Computed values

| compound | symmetry | theory | remark | Wiedemann–Franz estimate of κe at T = 300 K [W m⁻¹ K⁻¹] | bulk modulus divided by modulus of rigidity | longitudinal wave speed cL [km s⁻¹] | sound velocity vT (shear mode) [km s⁻¹] | vm [km s⁻¹] | Debye temperature θD [K] | amorphous limit of the lattice thermal conductivity [W m⁻¹ K⁻¹] |
|---|---|---|---|---|---|---|---|---|---|---|
| YRuCu | Imma | DFT (r2SCAN) | metallic, and in good metals electrons carry most of the heat | 29 | 2.90 | 4.92 | 2.39 | 2.69 | 312 | 0.82 |
| La₇Ni₁₆ | I4̄2m | DFT (r2SCAN) | metallic, and in good metals electrons carry most of the heat | 4.4 | 3.83 | 4.13 | 1.82 | 2.05 | 240 | 0.67 |
| Ti₃InGa₂ | P4/mmm | DFT (r2SCAN) | metallic, and in good metals electrons carry most of the heat | 45 | 1.64 | 5.71 | 3.31 | 3.67 | 429 | 1.1 |
| Ni₂PtSi₂ | P4/mbm | DFT (r2SCAN) | metallic, and in good metals electrons carry most of the heat | 28 | 3.41 | 5.38 | 2.47 | 2.78 | 361 | 1.1 |